Task: estimate the r²SCAN+rVV10 result for NaBiSnS3 (P21/m).
Answer: hole density of states mass 2.3 m_e, effective density of valence states at 300 K 8.6e+19 per cm³ and distance to the next valence band 0.14 eV

Q: What does r²SCAN+rVV10 give for Na$_{2}$PoO$_{2}$(OH)$_{4}$ (C2/c)?
A: The hole density of states mass is 18 m_e, the effective density of valence states at 300 K is 1.9e+21 per cm³ and the distance to the next valence band is 0.00 eV.